Calculated properties

1. rubidium cerium indium chloride (RbCeIn2Cl6) in R3, no. 146: r2SCAN+U minimum cerium–chlorine bond distance d_min 2.76 Å, minimum indium–chlorine bond distance d_min 3.04 Å, minimum rubidium–chlorine bond distance d_min 3.21 Å
2. scheelite-type MoEuO4, absolute temperature 600 K: r2SCAN phonon thermal conductivity (κph) 1.8 W/m-K, kL (no isotope scattering) 1.8 W/m-K, lattice thermal conductivity of a polycrystal with 100 nm grains 1.6 W/m-K, phonon thermal diffusivity 0.66 mm²/s, heat capacity at constant volume (Cv) 2.77 MJ/(m³ K), specific-heat-weighted anharmonic phonon linewidth in percent of frequency 4.8
3. LaMgCuAg intermetallic in F-43m, no. 216: r2SCAN minimum lanthanum–silver bond distance d_min 3.06 Å, minimum lanthanum–copper bond distance d_min 3.06 Å, minimum magnesium–copper bond distance d_min 3.06 Å
4. nickel tantalum oxide (Ni4Ta2O9) in P-3c1, no. 165: r2SCAN+U linear pressure coefficient of Eg 1.0 meV/GPa, calculated V(dE_g/dV) -0.19 eV, d ln M/d ln V 0.11, incompressibility K 192 GPa